crystal	space group	system	functional	remark	result
monoclinic AlAgP₂Se₆	C2	electron transport	r2SCAN with spin–orbit coupling	-	thermopower S with 1e+18 carriers/cm³ at 600 K -456 uV/K; thermopower S with 1e+19 carriers/cm³ at 600 K -267 uV/K; thermopower S with 1e+20 carriers/cm³ at 600 K -145 uV/K; thermopower S with 1e+21 carriers/cm³ at 600 K -100 uV/K
monoclinic Cd₄SiS₆	Cc	hole transport	HSE06 with spin–orbit coupling	-	thermopower S with 1e+18 carriers/cm³ at 600 K 715 uV/K; thermopower S with 1e+19 carriers/cm³ at 600 K 517 uV/K; thermopower S with 1e+20 carriers/cm³ at 600 K 323 uV/K; thermopower S with 1e+21 carriers/cm³ at 600 K 150 uV/K
Ga3AlSb4	P-43m	electrons	r2SCAN with spin–orbit coupling	The undoped crystal's own electrons and holes change the coefficient by 10 μV/K or more up to 10¹⁸ per cm³ at 600 K and up to 10¹⁹ at 900 K, and the second set's often at heavier doping and lower temperature too. Those values hang on the gap, and on giving electrons and holes the same relaxation time. r2SCAN usually makes a gap too narrow. HSE06 gives these bands a gap of 0.83 eV	thermopower S with 1e+18 carriers/cm³ at 600 K -462 uV/K; thermopower S with 1e+19 carriers/cm³ at 600 K -280 uV/K; thermopower S with 1e+20 carriers/cm³ at 600 K -123 uV/K; thermopower S with 1e+21 carriers/cm³ at 600 K -65 uV/K
Ca2ZnGe2O7	P-421m	electrons	HSE06 with spin–orbit coupling	-	thermopower S with 1e+18 carriers/cm³ at 600 K -472 uV/K; thermopower S with 1e+19 carriers/cm³ at 600 K -277 uV/K; thermopower S with 1e+20 carriers/cm³ at 600 K -109 uV/K
tetragonal Ba₄SrAu₂O₈ (barium strontium gold oxide)	I4/mmm	hole transport	HSE06 with spin–orbit coupling	-	thermopower S with 1e+18 carriers/cm³ at 600 K 735 uV/K; thermopower S with 1e+19 carriers/cm³ at 600 K 537 uV/K; thermopower S with 1e+20 carriers/cm³ at 600 K 341 uV/K; thermopower S with 1e+21 carriers/cm³ at 600 K 162 uV/K
cubic HfOSe	P2₁3	hole transport	r2SCAN with spin–orbit coupling	-	thermopower S with 1e+18 carriers/cm³ at 600 K 617 uV/K; thermopower S with 1e+19 carriers/cm³ at 600 K 420 uV/K; thermopower S with 1e+20 carriers/cm³ at 600 K 228 uV/K; thermopower S with 1e+21 carriers/cm³ at 600 K 81 uV/K
PdSi3P2	P1	holes	HSE06 with spin–orbit coupling	-	thermopower S with 1e+18 carriers/cm³ at 600 K 181 uV/K; thermopower S with 1e+19 carriers/cm³ at 600 K 375 uV/K; thermopower S with 1e+20 carriers/cm³ at 600 K 203 uV/K; thermopower S with 1e+21 carriers/cm³ at 600 K 76 uV/K
orthorhombic PbO (lead oxide)	Pnma	hole transport	r2SCAN with spin–orbit coupling	-	thermopower S with 1e+18 carriers/cm³ at 600 K 686 uV/K; thermopower S with 1e+19 carriers/cm³ at 600 K 488 uV/K; thermopower S with 1e+20 carriers/cm³ at 600 K 296 uV/K; thermopower S with 1e+21 carriers/cm³ at 600 K 146 uV/K